Calculated properties

When Tl₂Hg₃S₄ (C2/c, no. 15) is calculated with PBE+D3, the ΔE_f is -0.24 eV/atom. When Ba₂CaCuNi₂F₁₄ (Cc, no. 9) is calculated with r2SCAN+U, the Cu magnetic moment is -1.14 Bohr magnetons. When Ba₂LaAu (P4mm, no. 99) is calculated with r2SCAN, the hyperbolic bandwidth is 0.00 eV and the ⟨ε_2^inter⟩ (800–2500 nm) is 30. We ran r2SCAN+rVV10 on Cs₂Rb₃KH₆ (C2/m, no. 12) and found that its energy above the hull (EAH) is 13 meV atom⁻¹, its atomization energy per atom is 1.86 eV/atom and its ρ is 2.88 g/cm³. When Na₃Ca₃P₂Sb (P6̄2m, no. 189) is calculated with r2SCAN, the volume is 24.6 Å^3/atom. When ordered Zr₀.₅Ti₀.₅Te₂ (C2/m, no. 12) (uniaxially strained by -1.2% along [100]) is calculated with rVV10, the softest optical mode frequency at q = 0 (negative if unstable) is 46.97 cm-1. We ran HSE06 on a magnesium-on-scandium substitution (Mg_Sc) in ScIn(BO₃)₂ (R3̄, no. 148) (remark: further charges may be stable) and found that its E(1-/0) - E_VBM is 0.62 eV and its E_CBM - E(1-/0) is 5.35 eV. When a neutral Zn vacancy in LaPd4Zn (Cmmm) (36-atom cell, from the pure elements) is calculated with r2SCAN+SOC (remark: doubtful: it includes the strain energy of another functional's geometry), the formation energy is 2.26 eV. We ran r2SCAN on the (111) face of Mn₃Co₂₀B₆ (Fm3̄m, no. 225) and found that its r²SCAN adsorption energy of F is -0.711 eV. We ran r2SCAN with the coupling to phonons on Sr₃Sn₅ (Cmcm, no. 63) and found that its electronic heat capacity coefficient γ_el (r2SCAN functional) is 12.38 mJ/(mol K²). When PbY₂O₂ (I4/mmm, no. 139) is calculated with r2SCAN, the magnetic moment is 0.00 μB/atom. We ran r2SCAN on thortveitite-type cadmium diarsenate (C2/m, no. 12) and found that its splitting of the top two valence bands is 0.31 eV. When Ba2Rh3IrSn4 (P-4m2) is calculated with r2SCAN, the absorption cross section per particle volume (C_abs/V) for a small sphere immersed in water, 400 to 700 nm is 26 μm²/μm³ and the absorption cross section per particle volume (C_abs/V) for a small sphere immersed in water, 700 to 1350 nm is 6.4 μm²/μm³. When Ag₂Zn₄Al₅ (Pbam, no. 55) is calculated with r2SCAN, the plasma energy ħω_p is 6.67 eV, the root-mean-square Fermi velocity is 10.1 ×10⁵ m/s, the ρ_0λ product is 12.0 ×10⁻¹⁶ Ω m², the min. plasma freq. is 5.13 eV, the max. plasma freq. is 8.12 eV and the ρλ along the most favorable axis is 8.54 ×10⁻¹⁶ Ω m². We ran r2SCAN on CePt2In (P63/mmc) and found that its Ce magnetic moment is 0.81 Bohr magnetons. When a phosphorus-on-arsenic substitution (P_As) in Ca₂AlGeAs (P1̄, no. 2) (1/6 substitution) is calculated with PET-OMat-S (machine-learned potential), the energy of substitution is -0.04 eV. We ran PBE0 on orthorhombic calcium titanium trioxide (Pnma, no. 62) and found that its magnetic moment is 0.00 μB/atom. When the interface of AlGaP (81.25% Al) with GaP, (110) orientation, at the in-plane lattice constant of Al₀.₆₈₇₅Ga₀.₃₁₂₅P is calculated with HSE06 with spin–orbit coupling, the conduction band offset E_c(second layer) − E_c(first layer) is 0.463 eV, the valence band offset E_v(first layer) − E_v(second layer) is -0.493 eV, the computed band gap E_g of the first layer is 2.24 eV and the computed band gap E_g of the second layer is 2.21 eV. When Hg₂Zn₂OF₆ (Fd3̄m, no. 227) is calculated with r2SCAN, the centre of the most intense infrared absorption band is 281 cm-1, the integrated intensity of the strongest infrared absorption band is 1057 km/mol, the total infrared absorption intensity is 2777 km/mol and the frequency of the highest polar LO mode is 473 cm-1. When the oxygen-hafnium pair (O_N–Hf_Al) in aluminium nitride is calculated with HSE06, the pair binding energy for Hf_Al¹⁺ + O_N¹⁺ ⇌ (Hf_Al–O_N)²⁺ (positive if bound) is -0.62 eV, the pair binding energy for Hf_Al⁰ + O_N¹⁺ ⇌ (Hf_Al–O_N)¹⁺ (positive if bound) is 0.32 eV, the pair binding energy for Hf_Al⁰ + O_N⁰ ⇌ (Hf_Al–O_N)⁰ (positive if bound) is 1.43 eV, the pair binding energy for Hf_Al⁰ + O_N¹⁻ ⇌ (Hf_Al–O_N)¹⁻ (positive if bound) is 1.54 eV and the pair binding energy for Hf_Al¹⁻ + O_N¹⁻ ⇌ (Hf_Al–O_N)²⁻ (positive if bound) is 1.73 eV. When the (001) face of VMo₂ (C2/m, no. 12) (thickness t = 8.7 Å) is calculated with HSE06, the DOS near E_F (about ±0.2 eV) is 0.583 states/eV per atom. When the interface of GaSb with In₀.₁₈₇₅Al₀.₈₁₂₅As₀.₆₈₇₅Sb₀.₃₁₂₅, (001) orientation, at the in-plane lattice constant of GaSb is calculated with HSE06 with spin–orbit coupling, the conduction band offset E_c(second layer) − E_c(first layer) is 0.161 eV, the valence band offset E_v(first layer) − E_v(second layer) is 0.566 eV, the computed band gap E_g of the first layer is 0.589 eV and the computed band gap E_g of the second layer is 1.32 eV. We ran r2SCAN on LaYRhPd (Amm2, no. 38) and found that its La-5d N(E_F) per eV per La atom is 0.71, its La-4f N(E_F) per eV per La atom is 0.069, its Y-4d N(E_F) per eV per Y atom is 0.74, its Rh-4d N(E_F) per eV per Rh atom is 0.24 and its Pd-4d N(E_F) per eV per Pd atom is 0.085. When C14H17ClN2OS2 (P-1) is calculated with r2SCAN+rVV10, the energy above the hull (EAH) is 186 meV atom⁻¹, the atomization energy per atom is 4.66 eV/atom and the ρ is 1.51 g/cm³.